First-principles data

According to r²SCAN, La3Ru2Ag (space group P4/mmm, no. 123) has an elastic tensor component C11 of 127 GPa, an elastic tensor component C12 of 40.7 GPa, an elastic tensor component C13 of 51.5 GPa, an elastic tensor component C33 of 110 GPa, an elastic tensor component C44 of 11.9 GPa and an elastic tensor component C66 of 6.9 GPa.

At the r²SCAN level, MgZr5 (space group Cm) shows a Bader volume averaged over Mg sites of 7.9 Å³ and a Bader volume averaged over Zr sites of 26.1 Å³.

According to r²SCAN, the 119Sn Mössbauer spectrum of La3Rh7Sn2 (space group R-3m, no. 166) has a δ(Sn) relative to CaSnO3 or SnO2 of 1.68 mm/s, a Sn Mössbauer ΔE_Q of 1.29 mm/s, an electric field gradient (EFG) V_zz at tin nuclei of -15.6 ×10²¹ V/m² and a quadrupole asymmetry parameter for tin of 0.00.

At the r²SCAN level, Zn(H2PO2)2·H2O (space group P21/c) shows an electron effective mass of 1.50 m₀.

According to r2SCAN+rVV10, GeTe (space group R-3m, no. 166) has an ω_p of 0.90 eV, a square root of the mean-square Fermi velocity of 3.85 ×10⁵ m/s, a resistivity–mean free path product (ρλ) of 248 ×10⁻¹⁶ Ω m², a ħω_p,min of 0.72 eV, a plasma frequency along the direction where it is highest of 0.97 eV and a best-axis ρλ of 223 ×10⁻¹⁶ Ω m².

According to r2SCAN+rVV10 shifted to the HSE06 gap, Fr3GeS3 (space group C2/m, no. 12) has a n(0) of 2.05, a high-frequency dielectric constant of 4.19, a n at 589 nm of 2.15, a birefringence in the long-wavelength limit of 0.016, a birefringence at 589 nm of 0.059 and a ν_d of 12.

At the r²SCAN level, In2AlNAs2 (space group I-4m2) (-0.5% biaxial strain in the (001) plane) shows a perpendicular strain ε_⊥ along the (001) normal of 0.572 %.

According to r2SCAN with HSE06 band edges, a F atom occupying an O lattice site in CaSi(BO3)2 (space group R-3, no. 148) (at the chemical potential limit most favorable to the defect) has a formation energy at the VBM for charge state +1 of -2.79 eV, a formation energy at the VBM for charge state 0 of 3.56 eV and a formation energy at the VBM for charge state -1 of 8.51 eV.

According to r²SCAN, CsGdMnSe3 (space group Cmcm) has a Weiss constant θ of -151 K.

At the r2SCAN+rVV10 level, ordered Mg0.5Cd0.5Te (space group P-4m2, no. 115) shows a percentage change in lattice constant a for a volume change of 1% of 0.32 and a per cent change in c-axis length for a unit-cell volume change of 1 per cent of 0.35.

According to r²SCAN, ScRh6GeP3 (space group P-6, no. 174) has an ε′(633 nm) of 8.9 and an imaginary part of the relative permittivity at 633 nm of 22.

At the r²SCAN level, SrYbZn2O2S2 (space group P3m1, no. 156) shows a Sr 4d projected DOS at the Fermi level (states/eV per Sr atom) of 0.001, an Yb 5d projected DOS at the Fermi level (states/eV per Yb atom) of 0.008, an Yb 4f projected DOS at the Fermi level (states/eV per Yb atom) of 1.83, a Zn 3d projected DOS at the Fermi level (states/eV per Zn atom) of 0.00, an O 2p projected DOS at the Fermi level (states/eV per O atom) of 0.005 and a S 3p projected DOS at the Fermi level (states/eV per S atom) of 0.003.

At the r2SCAN+rVV10 level, ZnGeN2(010) on a Mg2Ge(111) substrate shows a separation work of 1.58 J/m2, a minimum atom–atom distance between film and substrate of 1.98 angstrom and an interfacial dipole energy of 1.60 eV.

At the r²SCAN level, Pd2Cu3Ag (space group P4/mmm, no. 123) shows a cell volume per atom of 13.6 Å³/atom.

At the r2SCAN+U level, CaGa2MoO6 (space group C2/c, no. 15) shows a heat of formation of -2.35 eV atom⁻¹.

At the PET-OMat-S (machine-learned potential) level, CaNi2P2 (space group Fmmm) (on the lattice of SmNi2P2) shows a largest normal-mode wavenumber at the simulation cell's Brillouin-zone center of 343.3 cm^-1.

At the r²SCAN level, ZrPd6Si4 (space group P-6m2, no. 187) shows a zirconium 4d occupation number per atom of 3.0, a zirconium 4d band centre (filled states only, Fermi level at zero) of -2.42 eV, a palladium 4d occupation number per atom of 9.3, a palladium 4d band centre (filled states only, Fermi level at zero) of -4.20 eV, a silicon 3p occupation number per atom of 2.8 and a silicon 3p band centre (filled states only, Fermi level at zero) of -4.35 eV.

According to r²SCAN, Ti2GeSi3 (space group C2221) has a heat of formation of -0.47 eV atom⁻¹.

At the HSE level, a Cr atom occupying a W lattice site in hexagonal W2N3 (substituted fraction x = 1/16) shows a density of states N(E) averaged over approximately E_F ± 0.4 eV of 0.274 states/eV per atom.

According to optB88-vdW, ordered Zr0.5Ti0.5MnCoGa (space group P-4m2, no. 115) (m/n superlattice, m = 1, n = 1) has a density of states N(E) averaged over approximately E_F ± 0.4 eV of 1.060 states/eV per atom, a degree of spin polarisation around E_F of -60.19 % and a largest local spin magnetic moment μ_spin of 0.912 Bohr magnetons.

According to r2SCAN+D3(BJ), InAl5SbAs5 (space group P3m1, no. 156) has an electron effective mass of 0.19 m₀.

At the r2SCAN+U level, scheelite-type YCrO4 shows a density ρ of 4.83 g/cm3 and an energy relative to competing phases of 10 meV per atom.

According to GGA-PBEsol, the (001) surface of ZrNiSi (space group P4/nmm) (12.7 Å film) has a vacuum work function of 3.06 eV.

According to HSE, Rb2Np3ZrO12 (space group R-3m, no. 166) has a calculated energy gap of 3.48 eV.

According to r²SCAN, MgGaGe (space group R-3m, no. 166) has a Ga 4s projected DOS at the Fermi level (states/eV per Ga atom) of 0.15, a Ga 4p projected DOS at the Fermi level (states/eV per Ga atom) of 0.19, a Ge 4s projected DOS at the Fermi level (states/eV per Ge atom) of 0.064 and a Ge 4p projected DOS at the Fermi level (states/eV per Ge atom) of 0.19.

At the r²SCAN level, BaPtAl3 (space group I4mm) shows a bulk modulus of 74 GPa.

At the r2SCAN+rVV10 level, ZrHSeI (space group R3m, no. 160) shows a zirconium 4d occupation number per atom of 2.9, an occupied Zr 4d band center relative to the valence band maximum of -3.06 eV, a hydrogen 1s occupation number per atom of 1.2, an occupied H 1s band center relative to the valence band maximum of -4.64 eV, a selenium 4p occupation number per atom of 4.5 and an occupied Se 4p band center relative to the valence band maximum of -2.01 eV.

At the r²SCAN level, Rh2FeAl (space group P4/mmm, no. 123) shows a cell volume per atom of 13.2 Å³/atom.

At the r2SCAN+rVV10 level, Ta2C(0001) on a Si2N2O(110) substrate (remark: this method failed a lab check: work of separation) shows a separation work of 2.79 J/m2.

At the r2SCAN+rVV10 level, CuSn (space group P213) shows a density ρ of 8.30 g/cm3, an energy relative to competing phases of 292 meV per atom, a cohesive energy E_c of 3.52 eV atom⁻¹ and a N(E_F) of 0.40 per eV per atom.

According to HSE, Be on Al's site next to Be on Al's site in wurtzite AlN (space group P63mc) (remark: the host may rearrange around Be_Al–Be_Al(+1)) has a pairing energy for (Be_Al-Be_Al)• from Be_Al× + Be_Al× + h⁺ (positive means attraction) of 1.04 eV.

At the r²SCAN level, MgFeAl9 (space group P6_3/mmc, no. 194) shows a largest on-site spin moment (sphere-integrated) of 0.72 Bohr magnetons.